1. MgHfN₂ in P3m1, No. 156, biaxially strained by -0.5% in the (11-20) plane: PBEsol calculated VBM–CBM gap 2.31 eV